First-principles data

* AgCdCuSe2SiTe2 [Aem2]: PET-OMat-S+D3(BJ) (machine-learned potential) polycrystalline shear wave velocity 1.647 km s⁻¹, Debye temperature from elastic constants 185.9 K